1. cubic Ca3 Ir4 Sn4 in I$\bar{4}$3m, no. 217: r2SCAN meta-GGA electric field gradient (EFG) V$_{zz}$ at calcium nuclei -5.46 ×10²¹ V/m², asymmetry parameter of the electric field gradient at Ca 0.00, magnitude of e²qQ/h at the Ca site 5.39 MHz, highest ν$_{NQR}$(Ca) 1.15 MHz, electric field gradient (EFG) V$_{zz}$ at tin nuclei -24.3 ×10²¹ V/m², asymmetry parameter of the electric field gradient at Sn 0.00
2. RbBa2RuO5 in Immm: r2SCAN meta-GGA average electron effective mass 4.30 m_e
3. cubic Ag1 Cl6 Rb2 Sc1 in Fm$\bar{3}$m, no. 225: r2SCAN meta-GGA lowest Γ-point phonon frequency excluding acoustic modes (imaginary reported as negative) -37.79 cm⁻¹
4. Ba2Pt3CuSn4 in P-4m2, +3% uniaxial strain along [001]: r2SCAN meta-GGA a 4.703 Å, c-axis lattice parameter 11.00 Å, D$_{calc}$ 9.549 g/cm³, nearest-neighbor distance averaged over all atoms 2.889 Å, distance from tin to the closest atom in its first coordination shell 2.698 Å, maximum first-shell bond length around tin 2.785 Å
5. monoclinic Ba1 Mg3 N4 Ti1 in Cm, no. 8, Mg antisite on the Ba site, in the growth regime where the defect forms most readily: r²SCAN with HSE06 band edges defect formation enthalpy with the Fermi energy at midgap 1.71 eV
6. monoclinic Fr3 O3 Tc1 in P2$_1$/m, no. 11: r²SCAN+rVV10 shifted to the HSE06 gap refractive index n (λ → ∞) 2.02, high-frequency dielectric constant 4.09, refractive index at 589 nm 2.14, static electronic birefringence 0.146, birefringence at 589 nm 0.256, direct-transition absorption onset at α = 1 × 10⁴ cm⁻¹ 2.62 eV
7. Gd2SiO5 in P21/c, at 300 K: r2SCAN meta-GGA phononic part of the thermal conductivity 1.8 W m-1 K-1, κ$_{lat}$ without phonon-isotope scattering 1.8 W m-1 K-1, lattice contribution to the thermal conductivity with 100 nm grains 1.6 W m-1 K-1, lattice thermal diffusivity 0.76 mm²/s, C$_V$/V 2.36 MJ/(m³ K), anharmonic linewidth/frequency (heat-capacity-weighted, %) 3.6 [experimental value: thermal conductivity = 4.5 W/(m K) (monoclinic, single crystal, 303 K, undoped)]
8. monoclinic B6 Co2 Hf1 Zr1 in C2/m, no. 12: r2SCAN meta-GGA formation energy from the elements -0.65 eV/atom
9. orthorhombic Co3 Ga2 Mn1 in Cmmm, no. 65: DFT (PBEsol) (remark: without LO-TO splitting) highest phonon wavenumber at q = 0 (without LO–TO splitting) 285 cm⁻¹
10. orthorhombic Hf1 Na1 O4 Sc1 in Pmc2$_1$, no. 26: the RPA on the volume (on PBEsol's orbitals) RPA equilibrium volume 12.09 Å³/atom
11. ordered zinc blende Si$_{0.5}$Ge$_{0.5}$, interstitial Be ($\mathrm{Be_{i}}$) diffusion, q=+2: HSE06 hybrid DFT E$_m$ (3D) 0.06 eV
12. orthorhombic Ge2 La1 Rh3 in Imma, no. 74: r2SCAN meta-GGA average volume per atom 17.4 Å³/atom
13. hexagonal F3 Fe1 in P6/mmm, no. 191: r²SCAN+U Bader partial charge averaged over Fe sites 2.19 e, Bader partial charge averaged over F sites -0.73 e
14. orthorhombic Cu1 Nb1 Pd6 in Amm2, no. 38, (010)-plane biaxial strain: +1%: r2SCAN meta-GGA average volume per atom 14.9 Å³/atom
15. monoclinic Se1 Sn1 in P2$_1$/m, no. 11, 2D form, layer count 4: r²SCAN+rVV10 (remark: doubtful: the cells may differ in a second way, such as a distortion that only some of them made, so their differences needn't come from the stated change) average electron effective mass 0.16 m_e
16. orthorhombic P1 Ru2 Ta1 in Pnma, no. 62: r2SCAN meta-GGA N(E$_F$) with SOC 0.31 per eV per atom, atomisation energy per atom including spin-orbit effects 6.44 eV/atom
17. orthorhombic Cs2 H4 Zn1 in Pnma, no. 62: r2SCAN meta-GGA electric field gradient (EFG) V$_{zz}$ at zinc nuclei 0.64 ×10²¹ V/m², asymmetry parameter of the electric field gradient at Zn 0.55, magnitude of e²qQ/h at the Zn site 1.88 MHz, highest ν$_{NQR}$(Zn) 0.535 MHz
18. trigonal As1 Ga3 N3 Sb1 in P3m1, no. 156, cell parameters taken from Ga$_3$AlN$_3$As: MACE-MPA-0 (machine-learned potential) (remark: without LO-TO splitting) highest phonon wavenumber at q = 0 (without LO–TO splitting) 726 cm⁻¹
19. rhombohedral Ag1 Ca2 Cl6 Li1 in R3, no. 146, (0001)-plane biaxial strain: -1%: r2SCAN meta-GGA E(ε) − E(0) 0.783 meV/atom, average in-plane stress (σ$_{xx}$ + σ$_{yy}$)/2 (tensile > 0) -0.458 GPa
20. Sr2BeSb2 in Cmc21: DFT (PBEsol) average volume per atom 30.7 Å³/atom
21. SrPuBr6 in R-3: r²SCAN+rVV10 effective density of states for holes at T = 300 K 9.9e+19 cm⁻³, VB1–VB2 splitting in the spin channel of the VBM 0.09 eV, magnitude of the VBM offset between spin channels 0.37 eV
22. triclinic C$_{26}$H$_{31}$NO$_4$ in P1, no. 1: r²SCAN+rVV10 shifted to the HSE06 gap direct-transition absorption onset at α = 1 × 10⁴ cm⁻¹ 4.54 eV, computed onset–gap separation (E$_{onset}$ − E$_{gap}$) 0.02 eV, direct-transition absorption onset at α = 10 × 10⁴ cm⁻¹ 5.04 eV, α at 589 nm (direct transitions only) 0.00 per μm, maximum theoretical PV efficiency for a 0.5-micrometer-thick absorber (direct absorption only) 0.0 %
23. tetragonal Co2 Sc1 Ta1 in P4/mmm, no. 123: r2SCAN meta-GGA magnetic moment per atom 0.51 Bohr magnetons per atom
24. L21 Fe$_2$CrGa: r2SCAN meta-GGA maximum integrated spin magnetization within an atomic sphere 2.53 μ_B
25. NaTl3Ce2Se6 in C2/m: r²SCAN+rVV10 shifted to the HSE06 gap n (λ = 589 nm, E at 5° to a) 3.78, index of refraction for b-polarized light (589 nm) 3.89, n (λ = 589 nm, E nearly ⊥ ab) 3.99
26. tetragonal C$_4$H$_{20}$FO$_4$P in I4$_1$/a, no. 88: r²SCAN+rVV10 shifted to the HSE06 gap refractive index n (λ → ∞) 1.53, high-frequency dielectric constant 2.34, refractive index at 589 nm 1.54, static electronic birefringence 0.005, birefringence at 589 nm 0.005, Abbe value 76
27. orthorhombic Cs2 O4 W1 in Fmm2, no. 42, (111) face: r²SCAN+rVV10 surface energy σ 0.26 J/m²
28. SiSn in P63mc: GFN1-xTB (tight binding) average volume per atom 27.5 Å³/atom
29. Cs2MgSnCl6 in Fm-3m, (100) surface: r2SCAN meta-GGA surface energy σ 0.19 J/m²
30. rhombohedral Al2 Ga1 In1 P4 in R3m, no. 160: DFT (PBEsol) D$_{calc}$ 3.497 g/cm³, nearest-neighbor distance averaged over all atoms 2.378 Å, a 3.931 Å, c-axis lattice parameter 38.57 Å, ⟨d⟩ from the P site to its 4 NNs 2.410 Å
31. Sn3Ge2Te6 in R-3m: r²SCAN+rVV10 Bader partial charge averaged over Sn sites 0.68 e, Bader partial charge averaged over Ge sites 0.39 e, Bader partial charge averaged over Te sites -0.47 e
32. Mo(Se$_{0.8835}$Te$_{0.1165}$)$_2$ in P6$_3$/mmc, no. 194, random solid solution: r²SCAN+rVV10 average molybdenum–selenium nearest-neighbour (NN) separation 2.53 Å, average molybdenum–tellurium nearest-neighbour (NN) separation 2.70 Å